1. Mg$_2$Sb$_2$Zn (Ibam): vdW-DF2 (remark: doubtful: it includes the strain energy of another functional's geometry) formation enthalpy -0.16 eV per atom
2. TlTaF6 (R-3): LDA formation enthalpy -3.05 eV per atom
3. AlGe$_2$La$_2$ (C2/c): r²SCAN+rVV10 formation enthalpy -0.82 eV per atom
4. CdSe$_4$Zn$_3$ (P$\bar{4}$m2): TM formation enthalpy -0.58 eV per atom
5. Sr3Cr2O8 (R-3m): GGA-PBE formation enthalpy -2.50 eV per atom
6. Dy$_2$Na$_3$Te$_6$Tm (C2/m): r²SCAN+rVV10 formation enthalpy -1.56 eV per atom
7. AgAlP$_2$SSe$_5$ (P1): BEEF-vdW formation enthalpy -0.33 eV per atom
8. Ag$_2$HgS$_2$Se$_2$Si (C2): vdW-DF3-opt2 (remark: doubtful: it includes the strain energy of another functional's geometry) formation enthalpy -0.30 eV per atom
9. Ag$_3$Al$_4$Ti (P4/mmm): MACE-MPA-0 (machine-learned potential) formation enthalpy -0.14 eV per atom
10. Ga$_6$Nd (P4/nbm): r²SCAN formation enthalpy -0.39 eV per atom
11. K2OsBr6 (I4/mmm): r²SCAN+rVV10 formation enthalpy -1.04 eV per atom
12. Ba$_2$Cu$_2$LaO$_7$Tl (Pmm2): r²SCAN formation enthalpy -2.05 eV per atom